SrLaAgTeSe₂ (Cmcm); r²SCAN+rVV10; unit cell volume (24 atoms) 716.4 Å³; volume per atom 29.85 Å³
Pd5PbBi (I4/mmm); r²SCAN; cell volume (28 atoms) 499.2 Å³; volume per atom 17.83 Å³
ZrSiCSn (P3m1); SCAN+rVV10; unit cell volume (Z = 1) 75.86 Å³
α-Cr₂O₃; PET-OMat-S (machine-learned potential); cell volume V (hexagonal axes) 309.0 Å³; number of atoms in the cell 30
AgCdPS₄ (I4̄); SevenNet-0 (machine-learned potential); unit cell volume (14 atoms) 350.9 Å³
AuHg3O2 (Pmma); PBE+D3; volume of the conventional unit cell (Z = 2) 232.0 Å³; volume per atom 19.34 Å³
MgRuTe (F4̄3m); r²SCAN; conventional cell volume (12 atoms) 238.6 Å³; volume per atom 19.88 Å³
NaAu5 (P6/mmm); LDA; unit cell volume 118.2 Å³; number of atoms in the cell 6